Calculated properties

| formula | symmetry | theory | result |
|---|---|---|---|
| ReGa2N3 | Cm | DFT-r2SCAN | magnetic moment 0.00 μB per formula unit |
| CoFeSc2 | P4/mmm | DFT-PBEsol | net magnetic moment per formula unit 0.46 μB |